{"formula": "CsLuFeS3", "sg": "Cmcm", "xc": "r²SCAN+rVV10", "quadrupole coupling size (Lu) [MHz]": 592, "highest NQR line (Lu) [MHz]": 122, "field gradient Vzz (Fe) [×10²¹ V/m²]": 16.1, "field gradient's asymmetry (Fe)": 0.31}
{"formula": "Zr2ZnIn", "sg": "P4/mmm", "xc": "DFT (r2SCAN)", "quadrupole coupling size (Zn) [MHz]": 12.0, "highest NQR line (Zn) [MHz]": 3.60, "field gradient Vzz (In) [×10²¹ V/m²]": -13.7, "field gradient's asymmetry (In)": 0.00, "quadrupole coupling size (In) [MHz]": 255, "highest NQR line (In) [MHz]": 42.5}
{"formula": "monoclinic Sr2GdBiO6", "sg": "#14", "xc": "DFT (r2SCAN)", "quadrupole coupling size (Gd) [MHz]": 97.7, "highest NQR line (Gd) [MHz]": 52.2, "field gradient Vzz (Bi) [×10²¹ V/m²]": 3.66, "field gradient's asymmetry (Bi)": 0.79, "quadrupole coupling size (Bi) [MHz]": 37.4, "highest NQR line (Bi) [MHz]": 5.90}
{"formula": "tetragonal Ta6ReTc", "sg": "#139", "xc": "DFT (r2SCAN)", "quadrupole coupling size (Tc) [MHz]": 10.8, "highest NQR line (Tc) [MHz]": 1.81}
{"formula": "rhombohedral NiCr3(OH)6Cl2", "sg": "#166", "xc": "r²SCAN+U", "quadrupole coupling size (Cr) [MHz]": 6.26, "highest NQR line (Cr) [MHz]": 3.16, "field gradient Vzz (O) [×10²¹ V/m²]": 9.00, "field gradient's asymmetry (O)": 0.19, "quadrupole coupling size (O) [MHz]": 5.57, "highest NQR line (O) [MHz]": 1.66}
{"formula": "trigonal Ba3AlSb2O9", "sg": "#164", "xc": "DFT (r2SCAN)", "quadrupole coupling size (Sb) [MHz]": 17.0, "highest NQR line (Sb) [MHz]": 5.10}
{"formula": "triclinic C8H11ClOPtS", "sg": "#2", "xc": "r²SCAN+rVV10", "quadrupole coupling size (S) [MHz]": 12.9, "highest NQR line (S) [MHz]": 6.80, "field gradient Vzz (Cl) [×10²¹ V/m²]": -12.6, "field gradient's asymmetry (Cl)": 0.70, "quadrupole coupling size (Cl) [MHz]": 24.9, "highest NQR line (Cl) [MHz]": 13.4}
{"formula": "monoclinic LuBiO4", "sg": "#13", "xc": "DFT (r2SCAN)", "quadrupole coupling size (Bi) [MHz]": 226, "highest NQR line (Bi) [MHz]": 37.7}
{"formula": "LaMg5Ni", "sg": "Cmcm", "xc": "DFT (r2SCAN)", "quadrupole coupling size (Ni) [MHz]": 26.1, "highest NQR line (Ni) [MHz]": 13.2}
{"formula": "hexagonal Hf3N", "sg": "#182", "xc": "DFT (r2SCAN)", "quadrupole coupling size (N) [MHz]": 0.088, "highest NQR line (N) [MHz]": 0.066}
{"formula": "monoclinic MgAu2In", "sg": "#6", "xc": "DFT (r2SCAN)", "quadrupole coupling size (In) [MHz]": 122, "highest NQR line (In) [MHz]": 20.4}
{"formula": "tetragonal La2ScNi3Ge4", "sg": "#115", "xc": "DFT (r2SCAN)", "quadrupole coupling size (Sc) [MHz]": 2.95, "highest NQR line (Sc) [MHz]": 0.632}
{"formula": "tetragonal MnNi14Sb", "sg": "#123", "xc": "DFT (r2SCAN)", "quadrupole coupling size (Sb) [MHz]": 30.0, "highest NQR line (Sb) [MHz]": 9.00}
{"formula": "orthorhombic Ti2TaPt5", "sg": "#72", "xc": "DFT (r2SCAN)", "quadrupole coupling size (Ta) [MHz]": 1019, "highest NQR line (Ta) [MHz]": 213}
{"formula": "orthorhombic SrNiCu3", "sg": "#63", "xc": "DFT (r2SCAN)", "quadrupole coupling size (Ni) [MHz]": 3.41, "highest NQR line (Ni) [MHz]": 1.74}
{"formula": "monoclinic Nb6Ru2Al", "sg": "#12", "xc": "DFT (r2SCAN)", "quadrupole coupling size (Al) [MHz]": 4.34, "highest NQR line (Al) [MHz]": 1.24}